First-principles data

At the r²SCAN level, orthorhombic Sr3Ir8B6 (Fmmm) shows an ε″ (interband, 0.5 eV) of 20, an ε″ (interband, 0.75 eV) of 20, an ε″ (interband, 1 eV) of 21, an ε″ (interband, 1.25 eV) of 21, an ε″ (interband, 1.5 eV) of 20 and an ε″ (interband, 2 eV) of 18.

At the r2SCAN+rVV10 level, C49 ZrSi2(010) covered by L12 VIr3(100) shows a work of separation of 6.39 J/m², a minimum atom–atom distance between film and substrate of 2.44 Å and a work function difference (VIr3 minus ZrSi2) of 1.08 eV.

According to r2SCAN+rVV10, non-crystalline 42.9Al2O3·57.1TiO2 (remark: a learned potential made the glass; this method failed its lab check; its conductivities tend to be low) has an AF thermal conductivity at 600 K of 1.68 W/(m·K).

According to r²SCAN, MgPtZn (Cmcm) has a size of the Zn NMR quadrupolar coupling C_Q of 32.0 MHz and a highest Zn NQR frequency of 9.48 MHz.

At the r²SCAN level, tetragonal Sc5Ni4Ru (P4/mmm) shows a bulk elastic modulus of 122 GPa.

At the r²SCAN level, trigonal BaCaAu2Sn2 (P-3m1) shows a real part of the dielectric function at 633 nm of 7.6 and an imaginary part of the dielectric function at 633 nm of 18.

According to r²SCAN, a neutral Cl monovacancy in rhombohedral Ba2CuO2Cl (R-3m) (in the chlorine-rich limit) has a formation enthalpy of 4.91 eV.

According to r²SCAN, YC2/AlN(000-1) has an interfacial energy of 1.76 J/m².

At the r2SCAN+rVV10 level, tetragonal BiOI(001) covered by cubic TaN(100) shows a minimum atom–atom distance between film and substrate of 3.10 Å.

At the r²SCAN level, orthorhombic V3CSb (Cmcm) shows a crystallographic density D_x of 6.93 g/cm3, a ΔE vs. competing phases of 92 meV per atom, a cohesive energy per atom of 5.20 eV atom⁻¹ and a Fermi-level density of states of 0.61 per eV per atom.

According to r²SCAN, orthorhombic Na2Pd3S4 (Fddd) has an avg. Bader charge (Na) of 0.88 e, an avg. Bader charge (Pd) of 0.23 e and an avg. Bader charge (S) of -0.61 e.

According to r²SCAN, tetragonal Rh3Ir4 (I4/mmm) has an ε″ (interband, 3 eV) of 16 and an ε″ (interband, 5 eV) of 4.2.